[DFT (r2SCAN)] cubic radium zinc rhenium oxide Ra₂ZnReO₆ [No. 225]: DOS at EF with SOC = 0.33 per eV per atom
[DFT (r2SCAN)] TaNb14Fe [P4/mmm]: DOS at EF with SOC = 1.18 per eV per atom, atomisation energy per atom including spin-orbit effects = 6.30 eV per atom
[DFT (r2SCAN)] cubic intermetallic YScPdAu [No. 216]: DOS at EF with SOC = 0.65 per eV per atom
[r2SCAN+rVV10] cubic barium strontium antimonide BaSr₃Sb₃ [No. 198]: DOS at EF with SOC = 0.68 per eV per atom
[DFT (r2SCAN)] orthorhombic iridium indium boride Ir₃InB₂ [No. 51]: DOS at EF with SOC = 0.31 per eV per atom
[r2SCAN+rVV10] triclinic potassium neptunium chloride KNp₂Cl₈ [No. 2]: DOS at EF with SOC = 0.55 per eV per atom
[DFT (r2SCAN)] La12Ru6Bi [Im-3]: DOS at EF with SOC = 1.02 per eV per atom
[DFT (r2SCAN)] AuZn3 [P63/mmc]: DOS at EF with SOC = 0.21 per eV per atom
[DFT (r2SCAN)] Er5Pt3 [P63/mcm]: DOS at EF with SOC = 0.79 per eV per atom
[r2SCAN+rVV10] Sn3AsSe2 [I4/mmm]: DOS at EF with SOC = 0.30 per eV per atom
[r2SCAN+rVV10] orthorhombic lanthanum tin sulfide La₆SnS₄ [No. 63]: DOS at EF with SOC = 0.63 per eV per atom
[DFT (r2SCAN)] orthorhombic cesium nickel plutonium sulfide CsNiPu₂S₄ [No. 63]: DOS at EF with SOC = 0.36 per eV per atom
[DFT (r2SCAN)] monoclinic intermetallic Ba₂AuGa₂ [No. 15]: DOS at EF with SOC = 0.44 per eV per atom
[DFT (r2SCAN)] cubic tungsten iron carbide W₄Fe₂C [No. 227]: DOS at EF with SOC = 0.58 per eV per atom, atomisation energy per atom including spin-orbit effects = 6.68 eV per atom
[DFT (r2SCAN)] Mn2Pt5In [Pbam]: DOS at EF with SOC = 0.29 per eV per atom
[DFT (r2SCAN)] orthorhombic yttrium gold silicide Y₄Au₃Si [No. 25]: DOS at EF with SOC = 0.57 per eV per atom
[DFT (r2SCAN)] rhombohedral tantalum vanadium carbide TaVC₂ [No. 166]: DOS at EF with SOC = 0.35 per eV per atom, atomisation energy per atom including spin-orbit effects = 7.43 eV per atom
[DFT (r2SCAN)] trigonal intermetallic MgAu₆Zn₂ [No. 164]: DOS at EF with SOC = 0.27 per eV per atom
[r2SCAN+rVV10] Ba2SnTe5 [Pnma]: DOS at EF with SOC = 0.07 per eV per atom
[DFT (r2SCAN)] Ti4Ru7Sb6 [Im-3m]: DOS at EF with SOC = 0.63 per eV per atom
[DFT (r2SCAN)] tetragonal palladium gold germanide Pd₇AuGe₂ [No. 139]: DOS at EF with SOC = 0.35 per eV per atom
[DFT (r2SCAN)] rhombohedral bismuth copper sulfide Bi₂Cu₄S₅ [No. 166]: DOS at EF with SOC = 0.41 per eV per atom
[DFT (r2SCAN)] monoclinic intermetallic NiPdSn [No. 11]: DOS at EF with SOC = 0.42 per eV per atom
[DFT (r2SCAN)] CaIrAl5 [P4/mmm]: DOS at EF with SOC = 0.29 per eV per atom, atomisation energy per atom including spin-orbit effects = 4.30 eV per atom